First-principles data

Crystal & Symmetry & System & experiment & Method & Remark & Result \\
\hline
YMoO3 & Pnma & - & - & r2SCAN+U & - & principal EFG component V_zz at the Y site -10.3 ×10²¹ V/m²; quadrupole asymmetry parameter for yttrium 0.58; principal EFG component V_zz at the Mo site 2.26 ×10²¹ V/m²; quadrupole asymmetry parameter for molybdenum 0.16; magnitude of C_Q(Mo) 1.20 MHz; highest nuclear quadrupole resonance frequency of molybdenum 0.359 MHz \\
GaAl3P4 & P-43m & neutral Ga vacancy, Ga-rich & - & r2SCAN & - & E_form 4.97 eV \\
2H-WS2 & P63/mmc & - & band gap 1.35 eV (2H, bulk) & DD-RSH-CAM & - & calculated largest gap near E_F 1.584 eV; calculated energy gap between occupied and unoccupied states 1.584 eV \\
Sn2CuCa & Cmcm & - & - & r2SCAN & - & Fermi-level density of states g(E_F) in the presence of SOC 0.27 per eV per atom \\
Na3Ca4P3O15Te & P63 & - & - & r2SCAN & - & atomic volume 13.2 Å^3/atom \\
NpBaKS4 & I4mm & - & - & HSE06 & - & calculated lowest direct bandgap 1.51 eV \\
beta-silicon nitride & P63/m & point defect Zr_{Si} & - & PBE0 & - & ε(0/-) − E_v 4.87 eV \\
SnCo & P6/mmm & - & - & r2SCAN & - & directionally averaged linear thermal expansion coefficient α_L at 1000 K 11.9 ×10⁻⁶ K⁻¹; directionally averaged linear thermal expansion coefficient α_L at 1300 K 12.0 ×10⁻⁶ K⁻¹ \\
ZnPb5Se3Te3 & P3m1 & - & - & HSE06 & - & cell length a 4.384 Å; c-axis length 22.11 Å; volumetric mass density 7.766 g/cm^3; mean nearest-neighbour distance 2.971 Å \\
monoclinic hafnium dioxide & P21/c & Zr_{Hf}–Mg_{Hf} complex & - & r2SCAN & - & metastable ε(0/-) − E_v 0.59 eV; metastable ε(-/2-) − E_v 0.33 eV \\
LiGdW2O8 (lithium gadolinium tungstate) & P-1 & - & - & r2SCAN & - & absolute value of the spin moment μ_S at the Gd site (SOC included) 6.86 μB; net μ_spin (SOC) 6.97 μB per formula unit \\
IrGa2CoO8 & Cmmm & 193Ir nuclear gamma resonance (NGR) spectrum & - & r2SCAN & - & chemical isomer shift of Ir relative to iridium metal 0.75 mm/s \\
GaY3O & Cmcm & - & - & r2SCAN & - & average Bader volume per Y atom 18.9 Å³; average Bader volume per Ga atom 34.8 Å³; average Bader volume per O atom 13.9 Å³ \\
Sn(100)–ML ZrNCl interface & - & - & - & r2SCAN+rVV10 with HSE06 band edges & this method failed a lab check: a barrier's change between two contacts, against spectra & n-type Schottky barrier 0.193 eV; p-type Schottky barrier 2.688 eV \\
ZrRb2S3 & Cmcm & - & - & r2SCAN+rVV10 shifted to the HSE06 gap & - & refractive index in the long-wavelength limit 2.10; high-frequency dielectric constant ε_∞ 4.39; index of refraction at 589 nm 2.23; long-wavelength refractive-index anisotropy 0.136; birefringence (λ = 589 nm) 0.255; absorption threshold for vertical transitions at α = 1 μm⁻¹ 2.64 eV \\
SrCo2(PO4)2·2H2O & C2/m & - & - & r2SCAN+U & - & E_f -2.02 eV per atom \\
GaNiLa & C2/m & - & - & r2SCAN & - & modulus of rigidity 30.2 GPa; E 78.7 GPa; Poisson ratio (ν) 0.30; volumetric mass density 7.19 g/cm^3; B 63.0 GPa; universal anisotropy index (5G_V/G_R + K_V/K_R − 6) 2.7 \\
LiGaCl4 (lithium tetrachlorogallate) & P21/c & negative charge carriers (e⁻) & - & r2SCAN+SOC & - & maximum S²σ/τ at 300 K 3.4 ×10¹⁰ W/(m K² s); maximum S²σ/τ at 600 K 8.1 ×10¹⁰ W/(m K² s); maximum S²σ/τ at 900 K 13 ×10¹⁰ W/(m K² s) \\
PbHg2SiP4 & I-4 & - & - & Boltzmann equation in r2SCAN & - & relative coherence contribution to the lattice thermal conductivity at 300 K (BTE, r2SCAN) 3.62 %; highest-to-lowest directional ratio of lattice thermal conductivity κ_l at 300 K obtained by solving the BTE with r2SCAN force constants 1.26; smallest eigenvalue of the κ_L tensor at 300 K (r2SCAN-BTE) 1.48 W/(m·K); r2SCAN Boltzmann-equation mean phonon linewidth relative to frequency at 300 K 1.62 %; average κ_L (r2SCAN, 300 K) 1.74 W/(m·K) \\
Ir3Ni2Mg3B & P-62m & - & - & r2SCAN & - & magnitude of C_Q(Ni) 6.59 MHz; highest nuclear quadrupole resonance frequency of nickel 3.29 MHz; principal EFG component V_zz at the B site -0.22 ×10²¹ V/m²; quadrupole asymmetry parameter for boron 0.00; magnitude of C_Q(B) 0.217 MHz \\
C12H13N3O2S & P-1 & - & - & r2SCAN+rVV10 & - & E_f -0.15 eV per atom \\
amorphous Ge27Te36Se27S10 & - & - & - & r2SCAN & a learned potential made the glass & static relative permittivity ε_r 15.706 \\
Bi2MgTiO6 (bismuth magnesium titanate) & P1 & - & - & r2SCAN & signs depend on the cell's orientation & r11^ion -17.4 pm/V; r22^ion -15.6 pm/V; r12^ion 10.5 pm/V; r62^ion -5.22 pm/V; r51^ion 4.86 pm/V; r33^ion 3.10 pm/V \\
SnAg2Te3 & Cmc21 & - & - & r2SCAN+SOC & The undoped crystal's own electrons and holes change the coefficient by 10 μV/K or more up to 10¹⁸ per cm³ at 300 K, up to 10¹⁹ at 600 K and up to 10²⁰ at 900 K, and the second set's often at heavier doping and lower temperature too. Those values, of which some even have their sign reversed, hang on the gap, and on giving electrons and holes the same relaxation time. r2SCAN usually makes a gap too narrow. HSE06 gives these bands a gap of 0.38 eV & intrinsic conductivity normalised by the relaxation time τ at 300 K 0.15 ×10¹⁸ per Ω m s; intrinsic conductivity normalised by the relaxation time τ at 600 K 0.73 ×10¹⁸ per Ω m s; intrinsic conductivity normalised by the relaxation time τ at 900 K 1.9 ×10¹⁸ per Ω m s \\
Cu3PO4 (copper(I) phosphate) & P-43m & negative charge carriers (e⁻) & - & r2SCAN+SOC & The undoped crystal's own electrons and holes change the coefficient by 10 μV/K or more up to 10²⁰ per cm³ at 300 K, up to 10²⁰ at 600 K and up to 10²⁰ at 900 K, and the second set's often at heavier doping and lower temperature too. Those values, of which some even have their sign reversed, hang on the overlap, and on giving electrons and holes the same relaxation time. r2SCAN can close a real gap. HSE06 gives these bands a gap of 1.15 eV & S at carrier concentration 1e+18 cm⁻³ and T = 900 K -20 uV/K; S at carrier concentration 1e+19 cm⁻³ and T = 900 K -21 uV/K; S at carrier concentration 1e+20 cm⁻³ and T = 900 K -24 uV/K; S at carrier concentration 1e+21 cm⁻³ and T = 900 K -42 uV/K \\
LuIrSi & Pnma & electrons & - & r2SCAN+SOC & The undoped crystal's own electrons and holes change the coefficient by 10 μV/K or more up to 10²¹ per cm³ at 300 K, up to 10²¹ at 600 K and up to 10²¹ at 900 K, and the second set's often at heavier doping and lower temperature too. Those values hang on the overlap, and on giving electrons and holes the same relaxation time. HSE06 gives these bands no gap & maximum S²σ/τ at 300 K 0.36 ×10¹⁰ W/(m K² s); maximum S²σ/τ at 600 K 1.1 ×10¹⁰ W/(m K² s); maximum S²σ/τ at 900 K 1.8 ×10¹⁰ W/(m K² s) \\
LiNO2·H2O & P21/c & - & LiNO2(H2O) (phase not stated): density 1.615 g/cm³ (273 K) & r2SCAN+D4 & - & volumetric mass density 1.69 g/cm^3; energy above the convex hull of competing phases 75 meV/atom \\
orthorhombic barium disilicate & - & (1 0 0) face, terminated by Ba over 2 O, from the bulk band edges & - & r2SCAN & - & surface EA -0.28 eV \\
cubic ScAl3(100) on top of rhombohedral NaN3(01-12) & - & - & - & r2SCAN+rVV10 & - & minimum distance across the interface d_min 2.27 Å; interface dipole 1.73 eV \\
SrIrAl & Pbcm & - & - & r2SCAN & - & DOS at the Fermi level 0.38 per eV per atom \\
Cu5MgLa12 & Immm & - & - & r2SCAN & - & atomic volume 30.4 Å^3/atom \\
ordered In0.5Ga0.5S0.5Se0.5 & P3m1 & two-dimensional crystal, 1 layer & - & r2SCAN+D3(BJ) & doubtful & E_vac − E_VBM 6.13 eV \\